First-principles data

Within r²SCAN+rVV10 and PBEsol, GdAgSe2 in I4_1md (remark: has imaginary modes) is found to have an ε∞ of 12.1, an index of refraction (n) of 3.47, a birefringence δ of 0.427, a normal-incidence reflectivity from ε∞ of 0.306, an electronic polarizability αe of 18.5 Å³ per formula unit and a highest LO frequency of the IR-active modes of 206 cm^-1.
Within r²SCAN+U and HSE06, ZnCoFe4O8 in F-43m is found to have an ε∞ of 4.90, a lattice contribution to the permittivity ε_latt of 10.4, an index of refraction (n) of 2.21, a birefringence δ of 0.000, a normal-incidence reflectivity from ε∞ of 0.143 and an electronic polarizability αe of 20.4 Å³ per formula unit.
Within r2SCAN, rhombohedral Al4C3 is found to have an ε∞ of 7.24, a lattice contribution to the permittivity ε_latt of 8.67, an index of refraction (n) of 2.69, a birefringence δ of 0.201, a normal-incidence reflectivity from ε∞ of 0.210 and an electronic polarizability αe of 12.9 Å³ per formula unit. As measured, Al4C3 (R-3m) has a refractive index of 2.7 (hexagonal, at 589 nm).
Within HSE06, BiZn2O2(PO4) in Pnma is found to have an ε∞ of 3.61, an index of refraction (n) of 1.90, a birefringence δ of 0.118, a normal-incidence reflectivity from ε∞ of 0.096 and an electronic polarizability αe of 13.6 Å³ per formula unit.
Within HSE06, 6H-CdI2 in P3m1 is found to have an ε∞ of 4.71, an index of refraction (n) of 2.17, a birefringence δ of 0.175, a normal-incidence reflectivity from ε∞ of 0.136 and an electronic polarizability αe of 14.2 Å³ per formula unit. In the lab, CdI2 (phase not stated) shows an electronic permittivity of 4.3 (along c, infrared reflectivity), a refractive index of 2.7 (at 600 nm) and a size of the birefringence of 0.3 (single crystal, at 400 nm, approximate, uniaxial negative, near absorption threshold).
SrAgSF in P4/nmm was studied in r2SCAN, where its ε∞ equals 4.69, its lattice contribution to the permittivity ε_latt equals 16.6, its index of refraction (n) equals 2.16, its birefringence δ equals 0.231, its normal-incidence reflectivity from ε∞ equals 0.135 and its electronic polarizability αe equals 9.92 Å³ per formula unit.
Within HSE06, TiVO4 in I4_1md is found to have an ε∞ of 6.84, an index of refraction (n) of 2.61, a birefringence δ of 0.034, a normal-incidence reflectivity from ε∞ of 0.200 and an electronic polarizability αe of 9.59 Å³ per formula unit.
CsMgF3 in Pm-3m was studied in r2SCAN, where its ε∞ equals 2.37, its lattice contribution to the permittivity ε_latt equals 4.71, its index of refraction (n) equals 1.54, its birefringence δ equals 0.000, its normal-incidence reflectivity from ε∞ equals 0.045 and its electronic polarizability αe equals 5.53 Å³ per formula unit.
Within HSE06, Cu2MnSiS4 in I-42m is found to have an ε∞ of 5.98, an index of refraction (n) of 2.44, a birefringence δ of 0.026, a normal-incidence reflectivity from ε∞ of 0.176 and an electronic polarizability αe of 21.9 Å³ per formula unit.
La3InS6 in P2_12_12 was studied in HSE06, where its ε∞ equals 6.58, its index of refraction (n) equals 2.57, its birefringence δ equals 0.062, its normal-incidence reflectivity from ε∞ equals 0.193 and its electronic polarizability αe equals 37.8 Å³ per formula unit.
Ba2PdHfO6 in Fm-3m was studied in r2SCAN, where its ε∞ equals 6.43, its lattice contribution to the permittivity ε_latt equals 16.7, its index of refraction (n) equals 2.53, its birefringence δ equals 0.000, its normal-incidence reflectivity from ε∞ equals 0.189 and its electronic polarizability αe equals 20.9 Å³ per formula unit.
Sr3LaMn2Ti2O12 in R-3m was studied in r²SCAN+U and HSE06 (remark: has imaginary modes), where its ε∞ equals 7.16, its index of refraction (n) equals 2.68, its birefringence δ equals 0.038, its normal-incidence reflectivity from ε∞ equals 0.208, its electronic polarizability αe equals 37.7 Å³ per formula unit and its highest LO frequency of the IR-active modes equals 835 cm^-1.
Within r²SCAN and r²SCAN+rVV10, BaAl2Se2S2 in Cccm is found to have an ε∞ of 4.44, a lattice contribution to the permittivity ε_latt of 3.38, an index of refraction (n) of 2.11, a birefringence δ of 0.132, a normal-incidence reflectivity from ε∞ of 0.127 and an electronic polarizability αe of 24.1 Å³ per formula unit.
InRh5S8 in F-43m was studied in PBEsol+U, where its ε∞ equals 16.1, its lattice contribution to the permittivity ε_latt equals 1.00, its index of refraction (n) equals 4.02, its birefringence δ equals 0.000, its normal-incidence reflectivity from ε∞ equals 0.362 and its electronic polarizability αe equals 49.9 Å³ per formula unit.
NiPd3S4 in P4_2/m was studied in r2SCAN, where its ε∞ equals 19.6, its lattice contribution to the permittivity ε_latt equals 1.08, its index of refraction (n) equals 4.43, its birefringence δ equals 0.088, its normal-incidence reflectivity from ε∞ equals 0.399 and its electronic polarizability αe equals 27.5 Å³ per formula unit.
GeVO4 in Cmmm was studied in HSE06, where its ε∞ equals 5.44, its index of refraction (n) equals 2.33, its birefringence δ equals 0.279, its normal-incidence reflectivity from ε∞ equals 0.160 and its electronic polarizability αe equals 8.17 Å³ per formula unit.